{"formula": "ordered In0.5Ga1.5O3", "sg": "P-1, No. 2", "case": "In_{i}", "xc": "r2SCAN with HSE06 band edges", "(+1/0) thermodynamic transition level above the valence band edge [eV]": 3.73, "(+1/0) thermodynamic transition level below the conduction band edge [eV]": 0.03}
{"formula": "wurtzite GaN", "sg": "P63mc", "case": "Al on Ga's site next to interstitial H", "xc": "r2SCAN", "(+1/-1) thermodynamic transition level above the valence band edge [eV]": 2.16}
{"formula": "SrTiO3", "sg": "Imma, No. 74", "case": "H_{i}", "xc": "DD-RSH-CAM", "remark": "By its imaginary polar vibration the perfect crystal would distort at 0 K, and these numbers are for the undistorted form", "(+1/0) thermodynamic transition level above the valence band edge [eV]": 4.31, "(+1/0) thermodynamic transition level below the conduction band edge [eV]": 0.00}
{"formula": "defect chalcopyrite ZnGa2Se4", "case": "Si_{Ga}, site 2c at 0 0.5 0.25", "xc": "HSE06", "(+1/0) thermodynamic transition level above the valence band edge [eV]": 2.49, "(+1/0) thermodynamic transition level below the conduction band edge [eV]": 0.03}
{"formula": "alpha-V2O5", "sg": "Pmmn, No. 59", "case": "Li_{i}", "xc": "HSE06", "remark": "further charges may be stable", "(+1/0) thermodynamic transition level above the valence band edge [eV]": 2.58, "(+1/0) thermodynamic transition level below the conduction band edge [eV]": 0.80}
{"formula": "wurtzite AlN", "sg": "P63mc, No. 186", "case": "Ca_{Al}–v_{N} center", "xc": "HSE06", "remark": "at or just beyond a band edge in HSE06", "(-2/-3) thermodynamic transition level above the valence band edge [eV]": 5.94, "(-2/-3) thermodynamic transition level below the conduction band edge [eV]": -0.34}
{"formula": "SrCuSeF", "sg": "P4/nmm, No. 129", "case": "Br_{Se}", "xc": "HSE06", "(+1/-1) thermodynamic transition level above the valence band edge [eV]": 2.10, "(+1/-1) thermodynamic transition level below the conduction band edge [eV]": 0.38}
{"formula": "CuScHfS4", "sg": "Imma, No. 74", "case": "v_{Cu}", "xc": "HSE06", "(0/-1) thermodynamic transition level above the valence band edge [eV]": 0.01, "(0/-1) thermodynamic transition level below the conduction band edge [eV]": 0.89}
{"formula": "Cd3BeTe4", "sg": "P-43m, No. 215", "case": "Pr_{Cd}", "xc": "r2SCAN+rVV10 with HSE06 band edges", "remark": "4f levels left out", "(+1/-1) thermodynamic transition level above the valence band edge [eV]": 1.84, "(+1/-1) thermodynamic transition level below the conduction band edge [eV]": 0.26}
{"formula": "double perovskite Sr2YSbO6", "case": "W_{Sb}", "xc": "r2SCAN with HSE06 band edges", "remark": "further charges may be stable", "(0/-1) thermodynamic transition level above the valence band edge [eV]": 4.76, "(0/-1) thermodynamic transition level below the conduction band edge [eV]": 1.01}
{"formula": "Hf2N2Se", "sg": "P63/mmc, No. 194", "case": "N_{Se}", "xc": "DD-RSH-CAM", "(0/-1) thermodynamic transition level above the valence band edge [eV]": 0.01, "(0/-1) thermodynamic transition level below the conduction band edge [eV]": 1.54}
{"formula": "Ba3Nb2O2(PO4)4", "sg": "P-1, No. 2", "case": "H_{i}", "xc": "DD-RSH-CAM", "(+1/0) thermodynamic transition level above the valence band edge [eV]": 4.52, "(+1/0) thermodynamic transition level below the conduction band edge [eV]": 2.69, "(0/-1) thermodynamic transition level above the valence band edge [eV]": 6.99, "(0/-1) thermodynamic transition level below the conduction band edge [eV]": 0.22}
{"formula": "TiGeO4", "sg": "Cmmm, No. 65", "case": "Ge_{i}", "xc": "DD-RSH-CAM", "(+4/+3) thermodynamic transition level above the valence band edge [eV]": 3.21}
{"formula": "beta-CdP2", "case": "H_{i}", "xc": "HSE06", "(+1/-1) thermodynamic transition level above the valence band edge [eV]": 1.49, "(+1/-1) thermodynamic transition level below the conduction band edge [eV]": 0.65}
{"formula": "SrZr4(AsO4)6", "sg": "R-3, No. 148", "case": "Si_{As}", "xc": "HSE06", "(0/-1) thermodynamic transition level above the valence band edge [eV]": 1.30, "(0/-1) thermodynamic transition level below the conduction band edge [eV]": 5.11}
{"formula": "ScVTe2O8", "sg": "P21/c, No. 14", "case": "Sb_{Te}, site 4e at 0.21 0.66 0.07", "xc": "r2SCAN+rVV10 with HSE06 band edges", "(+1/-1) thermodynamic transition level above the valence band edge [eV]": 1.50, "(+1/-1) thermodynamic transition level below the conduction band edge [eV]": 2.49}
{"formula": "Ag2TeS3", "sg": "Cc", "case": "Te vacancy", "xc": "HSE06", "remark": "further charges may be stable", "(+1/0) thermodynamic transition level above the valence band edge [eV]": 0.56, "(+1/0) thermodynamic transition level below the conduction band edge [eV]": 1.72, "(0/-2) thermodynamic transition level above the valence band edge [eV]": 1.81, "(0/-2) thermodynamic transition level below the conduction band edge [eV]": 0.46, "(-2/-4) thermodynamic transition level above the valence band edge [eV]": 1.95, "(-2/-4) thermodynamic transition level below the conduction band edge [eV]": 0.32}
{"formula": "Sc2Te3", "sg": "Fddd, No. 70", "case": "v_{Sc}, site 16g at 0.12 0.12 0.37", "xc": "r2SCAN+rVV10 with HSE06 band edges", "(0/-1) thermodynamic transition level above the valence band edge [eV]": 0.01, "(0/-1) thermodynamic transition level below the conduction band edge [eV]": 0.59, "(-1/-2) thermodynamic transition level above the valence band edge [eV]": 0.03, "(-1/-2) thermodynamic transition level below the conduction band edge [eV]": 0.57, "(-2/-3) thermodynamic transition level above the valence band edge [eV]": 0.07, "(-2/-3) thermodynamic transition level below the conduction band edge [eV]": 0.53}
{"formula": "In3AsSe3", "sg": "Cm, No. 8", "case": "v_{As}", "xc": "r2SCAN+rVV10 with HSE06 band edges", "remark": "further charges may be stable", "(0/-1) thermodynamic transition level above the valence band edge [eV]": 0.35, "(0/-1) thermodynamic transition level below the conduction band edge [eV]": 0.56}
{"formula": "MgO", "sg": "Fm-3m, No. 225", "case": "N_{O}–Sc_{Mg} center", "xc": "HSE06", "(+2/+1) thermodynamic transition level above the valence band edge [eV]": 0.41, "(+2/+1) thermodynamic transition level below the conduction band edge [eV]": 6.13, "(+1/0) thermodynamic transition level above the valence band edge [eV]": 1.51, "(+1/0) thermodynamic transition level below the conduction band edge [eV]": 5.03}
{"formula": "BaTeS3", "sg": "Pnma, No. 62", "case": "v_{S}, site 8d at 0.12 0.51 0.84", "xc": "HSE06", "remark": "further charges may be stable", "(+2/0) thermodynamic transition level above the valence band edge [eV]": 0.90, "(+2/0) thermodynamic transition level below the conduction band edge [eV]": 1.78}
{"formula": "CaSi(BO3)2", "sg": "R-3", "case": "B vacancy", "xc": "r2SCAN with HSE06 band edges", "(+3/+2) thermodynamic transition level above the valence band edge [eV]": 0.11, "(+3/+2) thermodynamic transition level below the conduction band edge [eV]": 7.74, "(+2/+1) thermodynamic transition level above the valence band edge [eV]": 1.30, "(+2/+1) thermodynamic transition level below the conduction band edge [eV]": 6.55, "(+1/-1) thermodynamic transition level above the valence band edge [eV]": 2.99, "(+1/-1) thermodynamic transition level below the conduction band edge [eV]": 4.86}
{"formula": "Mg8B5N10I", "sg": "Imma", "case": "Be on B's site, site 8h at 0 0.11 0.1", "xc": "DD-RSH-CAM", "remark": "further charges may be stable", "(0/-1) thermodynamic transition level above the valence band edge [eV]": 1.92, "(0/-1) thermodynamic transition level below the conduction band edge [eV]": 3.44}
{"formula": "BaTb2S4", "sg": "Pnma, No. 62", "case": "S_{i}", "xc": "HSE06", "remark": "4f levels left out", "(+2/0) thermodynamic transition level above the valence band edge [eV]": 0.30, "(+2/0) thermodynamic transition level below the conduction band edge [eV]": 2.28, "(0/-2) thermodynamic transition level above the valence band edge [eV]": 2.15, "(0/-2) thermodynamic transition level below the conduction band edge [eV]": 0.42}
{"formula": "triclinic Mg2V2O7", "case": "Mo_{V}, site 2i at 0.46 0.15 0.36", "xc": "HSE06", "remark": "further charges may be stable", "(+1/0) thermodynamic transition level above the valence band edge [eV]": 2.81, "(+1/0) thermodynamic transition level below the conduction band edge [eV]": 1.66}
{"formula": "K4BeP2", "sg": "R-3m, No. 166", "case": "Be_{i}", "xc": "DD-RSH-CAM", "remark": "further charges may be stable", "(+2/+1) thermodynamic transition level above the valence band edge [eV]": 1.79, "(+2/+1) thermodynamic transition level below the conduction band edge [eV]": 0.88, "(+1/0) thermodynamic transition level above the valence band edge [eV]": 2.02, "(+1/0) thermodynamic transition level below the conduction band edge [eV]": 0.65}
{"formula": "ordered Hf0.5Zr0.5O2", "sg": "Pc, No. 7", "case": "Ta_{Hf}–v_{Hf} center, an ordered alloy", "xc": "HSE06", "(-1/-3) thermodynamic transition level above the valence band edge [eV]": 1.78, "(-1/-3) thermodynamic transition level below the conduction band edge [eV]": 3.81}
{"formula": "β-Si3N4", "sg": "P63/m, No. 176", "case": "Mg_{Si}", "xc": "DD-RSH-CAM", "remark": "further charges may be stable", "(0/-1) thermodynamic transition level above the valence band edge [eV]": 1.45, "(0/-1) thermodynamic transition level below the conduction band edge [eV]": 5.47, "(-1/-2) thermodynamic transition level above the valence band edge [eV]": 2.27, "(-1/-2) thermodynamic transition level below the conduction band edge [eV]": 4.65}
{"formula": "ordered Mg0.5Cd0.5Te0.75Se0.25", "sg": "C2, No. 5", "case": "In_{Cd}", "xc": "DD-RSH-CAM", "remark": "further charges may be stable", "(+1/0) thermodynamic transition level above the valence band edge [eV]": 2.44, "(+1/0) thermodynamic transition level below the conduction band edge [eV]": 0.44, "(0/-1) thermodynamic transition level above the valence band edge [eV]": 2.54, "(0/-1) thermodynamic transition level below the conduction band edge [eV]": 0.34}
{"formula": "A-La2O3", "case": "v_{O}–v_{O} center", "xc": "HSE06", "remark": "v_O–v_O(+4) may not be converged", "(+4/+3) thermodynamic transition level above the valence band edge [eV]": 3.16, "(+4/+3) thermodynamic transition level below the conduction band edge [eV]": 2.15}
{"formula": "PdGeS3", "sg": "C2/m, No. 12", "case": "Pd_{i}", "xc": "r2SCAN+rVV10 with HSE06 band edges", "remark": "further charges may be stable", "(+2/+1) thermodynamic transition level above the valence band edge [eV]": 0.32, "(+2/+1) thermodynamic transition level below the conduction band edge [eV]": 1.91, "(+1/0) thermodynamic transition level above the valence band edge [eV]": 1.00, "(+1/0) thermodynamic transition level below the conduction band edge [eV]": 1.23}
{"formula": "Ba2VN3", "sg": "Cmce", "case": "Si on V's site", "xc": "r2SCAN with HSE06 band edges", "remark": "further charges may be stable", "(0/-1) thermodynamic transition level above the valence band edge [eV]": 0.67, "(0/-1) thermodynamic transition level below the conduction band edge [eV]": 1.73}